Calculations on Zr3Al4C6 (R-3m) with r2SCAN + SOC (remark: The undoped crystal's own electrons and holes change the coefficient by 10 μV/K or more up to 10²¹ per cm³ at 300 K, up to 10²¹ at 600 K and up to 10²¹ at 900 K, and the second set's often at heavier doping and lower temperature too. Those values hang on the overlap, and on giving electrons and holes the same relaxation time. r2SCAN can close a real gap. HSE06 gives these bands no gap) yield an intrinsic Seebeck coefficient at room temperature with DOS scattering of -11 μV/K, an intrinsic Seebeck coefficient at 600 K with DOS scattering of -23 μV/K and an intrinsic Seebeck coefficient at 900 K with DOS scattering of -34 μV/K.
With r2SCAN + SOC, we obtain for ordered In0.25Ga0.75N (Cm) an intrinsic Seebeck coefficient at 900 K with DOS scattering of -754 μV/K.
Calculations on Cu2ZnO4 (I41/amd) with r2SCAN + SOC (remark: The undoped crystal's own electrons and holes change the coefficient by 10 μV/K or more up to 10¹⁹ per cm³ at 600 K and up to 10²⁰ at 900 K, and the second set's often at heavier doping and lower temperature too. Those values, of which some even have their sign reversed, hang on the gap, and on giving electrons and holes the same relaxation time. r2SCAN usually makes a gap too narrow. HSE06 gives these bands a gap of 2.26 eV) yield an intrinsic Seebeck coefficient at room temperature with DOS scattering of -718 μV/K, an intrinsic Seebeck coefficient at 600 K with DOS scattering of -456 μV/K and an intrinsic Seebeck coefficient at 900 K with DOS scattering of -331 μV/K.
With HSE06, we obtain for NaCl-type ErAs an intrinsic Seebeck coefficient at room temperature with DOS scattering of -4 μV/K, an intrinsic Seebeck coefficient at 600 K with DOS scattering of -7 μV/K and an intrinsic Seebeck coefficient at 900 K with DOS scattering of -9 μV/K.
With HSE06 + SOC, we obtain for Zr2TiPd4As4 (Pm) an intrinsic Seebeck coefficient at room temperature with DOS scattering of 7 μV/K, an intrinsic Seebeck coefficient at 600 K with DOS scattering of 9 μV/K and an intrinsic Seebeck coefficient at 900 K with DOS scattering of 11 μV/K.
Calculations on ZnGa4As4S (R3m) with HSE06 + SOC yield an intrinsic Seebeck coefficient at 900 K with DOS scattering of -729 μV/K.
Calculations on Sr6N2Te3 (I4/mmm) with r2SCAN + SOC (remark: The undoped crystal's own electrons and holes change the coefficient by 10 μV/K or more up to 10¹⁸ per cm³ at 900 K, and the second set's often at heavier doping and lower temperature too. Those values hang on the gap, and on giving electrons and holes the same relaxation time. r2SCAN usually makes a gap too narrow. HSE06 gives these bands a gap of 1.59 eV) yield an intrinsic Seebeck coefficient at 600 K with DOS scattering of -801 μV/K and an intrinsic Seebeck coefficient at 900 K with DOS scattering of -591 μV/K.
With HSE06 + SOC, we obtain for Ag5(PO4)Se (P4/nmm) an intrinsic Seebeck coefficient at 900 K with DOS scattering of -715 μV/K.
With r2SCAN + SOC, we obtain for ZnInAlTe3Se (P1) an intrinsic Seebeck coefficient at 900 K with DOS scattering of -169 μV/K.
With r2SCAN + SOC, we obtain for Zr3Ni3Sb4 (I-43d) (remark: The undoped crystal's own electrons and holes change the coefficient by 10 μV/K or more up to 10¹⁹ per cm³ at 600 K and up to 10²⁰ at 900 K, and the second set's often at heavier doping and lower temperature too. Those values, of which some even have their sign reversed, hang on the gap, and on giving electrons and holes the same relaxation time. HSE06 gives these bands a gap of 0.55 eV) an intrinsic Seebeck coefficient at room temperature with DOS scattering of -820 μV/K, an intrinsic Seebeck coefficient at 600 K with DOS scattering of -419 μV/K and an intrinsic Seebeck coefficient at 900 K with DOS scattering of -280 μV/K.
Calculations on WSeS (P-3m1) with r2SCAN + SOC (remark: The undoped crystal's own electrons and holes change the coefficient by 10 μV/K or more up to 10¹⁸ per cm³ at 600 K and up to 10¹⁹ at 900 K, and the second set's often at heavier doping and lower temperature too. Those values hang on the gap, and on giving electrons and holes the same relaxation time. r2SCAN usually makes a gap too narrow. HSE06 gives these bands a gap of 0.96 eV) yield an intrinsic Seebeck coefficient at 600 K with DOS scattering of -202 μV/K and an intrinsic Seebeck coefficient at 900 K with DOS scattering of -169 μV/K.
With HSE06 + SOC, we obtain for B2AsP (I-42d) an intrinsic Seebeck coefficient at 900 K with DOS scattering of 38 μV/K.
Calculations on MgGaAlTe4 (I-4) with HSE06 + SOC yield an intrinsic Seebeck coefficient at 900 K with DOS scattering of -930 μV/K.
Calculations on Ag2GeS3 (Cc) with r2SCAN + SOC (remark: The undoped crystal's own electrons and holes change the coefficient by 10 μV/K or more up to 10¹⁹ per cm³ at 900 K, and the second set's often at heavier doping and lower temperature too. Those values, of which some even have their sign reversed, hang on the gap, and on giving electrons and holes the same relaxation time. r2SCAN usually makes a gap too narrow. HSE06 gives these bands a gap of 1.54 eV) yield an intrinsic Seebeck coefficient at 600 K with DOS scattering of -682 μV/K and an intrinsic Seebeck coefficient at 900 K with DOS scattering of -433 μV/K.
Calculations on LaYO2Te (I4mm) with r2SCAN + SOC yield an intrinsic Seebeck coefficient at 900 K with DOS scattering of 710 μV/K.
Calculations on Sc2SnTe4 (C2/m) with HSE06 + SOC yield an intrinsic Seebeck coefficient at room temperature with DOS scattering of 123 μV/K, an intrinsic Seebeck coefficient at 600 K with DOS scattering of 119 μV/K and an intrinsic Seebeck coefficient at 900 K with DOS scattering of 110 μV/K.
With r2SCAN + SOC, we obtain for Cd4Te3S (Pmm2) (remark: The undoped crystal's own electrons and holes change the coefficient by 10 μV/K or more up to 10¹⁸ per cm³ at 900 K, and the second set's often at heavier doping and lower temperature too. Those values hang on the gap, and on giving electrons and holes the same relaxation time. r2SCAN usually makes a gap too narrow. HSE06 gives these bands a gap of 1.15 eV) an intrinsic Seebeck coefficient at 600 K with DOS scattering of -675 μV/K and an intrinsic Seebeck coefficient at 900 K with DOS scattering of -451 μV/K.
With r2SCAN + SOC, we obtain for YCuZnAs2 (P3m1) (remark: The undoped crystal's own electrons and holes change the coefficient by 10 μV/K or more up to 10¹⁸ per cm³ at 300 K, up to 10¹⁹ at 600 K and up to 10²⁰ at 900 K, and the second set's often at heavier doping and lower temperature too. Those values hang on the gap, and on giving electrons and holes the same relaxation time. r2SCAN usually makes a gap too narrow. HSE06 gives these bands a gap of 0.37 eV) an intrinsic Seebeck coefficient at room temperature with DOS scattering of 221 μV/K, an intrinsic Seebeck coefficient at 600 K with DOS scattering of 128 μV/K and an intrinsic Seebeck coefficient at 900 K with DOS scattering of 102 μV/K.
With HSE06 + SOC, we obtain for Cu2CdSiTe2S2 (C2) an intrinsic Seebeck coefficient at 900 K with DOS scattering of -830 μV/K.
With HSE06 + SOC, we obtain for CdZn3Te4 (P-43m) an intrinsic Seebeck coefficient at 900 K with DOS scattering of -957 μV/K.
With HSE06 + SOC, we obtain for ordered Cd0.5Zn0.5GeP2 (I-4) an intrinsic Seebeck coefficient at 900 K with DOS scattering of -687 μV/K.
Calculations on BaMg3Sn2 (C2/m) with r2SCAN + SOC (remark: The undoped crystal's own electrons and holes change the coefficient by 10 μV/K or more up to 10²¹ per cm³ at 300 K, up to 10²¹ at 600 K and up to 10²¹ at 900 K, and the second set's often at heavier doping and lower temperature too. Those values hang on the overlap, and on giving electrons and holes the same relaxation time. r2SCAN can close a real gap. HSE06 gives these bands no gap) yield an intrinsic Seebeck coefficient at room temperature with DOS scattering of 16 μV/K, an intrinsic Seebeck coefficient at 600 K with DOS scattering of 23 μV/K and an intrinsic Seebeck coefficient at 900 K with DOS scattering of 26 μV/K.
With r2SCAN + SOC, we obtain for ThCr2Si2-type BaZn2P2 (remark: The undoped crystal's own electrons and holes change the coefficient by 10 μV/K or more up to 10¹⁸ per cm³ at 300 K, up to 10¹⁹ at 600 K and up to 10²⁰ at 900 K, and the second set's often at heavier doping and lower temperature too. Those values, of which some even have their sign reversed, hang on the gap, and on giving electrons and holes the same relaxation time. r2SCAN usually makes a gap too narrow. HSE06 gives these bands a gap of 0.53 eV) an intrinsic Seebeck coefficient at room temperature with DOS scattering of -131 μV/K, an intrinsic Seebeck coefficient at 600 K with DOS scattering of -126 μV/K and an intrinsic Seebeck coefficient at 900 K with DOS scattering of -127 μV/K.
Calculations on ordered In0.5Al0.5Sb (R3m) with HSE06 + SOC yield an intrinsic Seebeck coefficient at 600 K with DOS scattering of -542 μV/K and an intrinsic Seebeck coefficient at 900 K with DOS scattering of -302 μV/K.